monoclinic HfO2, barium dopant on a hafnium site complexed with a nitrogen dopant on an oxygen site (Ba(Hf)–N(O)); hybrid DFT (HSE06); pairing energy for Ba(Hf)′′ + N(O)• → (Ba(Hf)–N(O))′ (positive means attraction): 2.09 eV; pairing energy for Ba(Hf)′′ + N(O)′ → (Ba(Hf)–N(O))′′′ (positive means attraction): -0.87 eV